First-principles data

## La-Mg-Al compound LaMg9Al3 in C2/m, monoclinic
r2SCAN meta-GGA results
electron count per formula unit in the interstitial region: 0.71

## Y5Sn in Cmmm
r2SCAN meta-GGA results
electron count per formula unit in the interstitial region: 0.47